LuCuOS (space group R-3m) / MACE-MPA-0 (machine-learned potential) / unit cell volume (hexagonal axes, Z = 6) 353.6 Å³
Ti<sub>8</sub>ON<sub>4</sub> (space group P-4m2) / r2SCAN meta-GGA / cell volume V (Z = 1) 149.6 Å³
AgCd2Ga (space group R3m) / PET-MAD-S 1.6 (machine-learned potential) / volume of the unit cell (hexagonal axes, Z = 3) 231.8 Å³ / volume per atom 19.32 Å³
GeSb<sub>2</sub>STe<sub>3</sub> (space group R3m) / rev-vdW-DF2 / cell volume (hexagonal axes, Z = 3) 606.6 Å³
Rb<sub>2</sub>CdZn<sub>2</sub>GeTe<sub>6</sub> (space group C2/c) / r2SCAN meta-GGA / volume of the conventional unit cell 3476 Å³ / number of atoms in the cell 96
Rb3YNp2Se6 (space group C2/m) / r2SCAN+rVV10 / conventional cell volume 754.3 Å³ / number of atoms in the cell 24
(S<sub>8</sub>)<sub>3</sub>(AsI<sub>3</sub>) (space group R3m) / r2SCAN+rVV10 / conventional cell volume (hexagonal axes) 2279 Å³ / number of formula units Z 3
HfTi<sub>3</sub>O<sub>8</sub> (space group C2/m) / PET-OMAD-S (machine-learned potential) / unit cell volume 259.4 Å³ / number of formula units Z 2 / volume per atom 10.81 Å³
CoSbS (space group P2<sub>1</sub>3) / MACE-MPA-0+D3(BJ) (machine-learned potential) / unit cell volume (12 atoms) 193.4 Å³ / volume per atom 16.11 Å³
Sr2CaI6 (space group C2/m) / vdW-DF2 / conventional cell volume (Z = 2) 844.5 Å³
Cd<sub>3</sub>S<sub>2</sub>Se (space group I-4m2) / DFT (PBEsol) / unit cell volume (Z = 2) 310.9 Å³ / volume per atom 25.91 Å³
W (space group Im-3m) / DFT-LDA / unit cell volume 31.05 Å³ / number of atoms in the cell 2 / volume per atom 15.52 Å³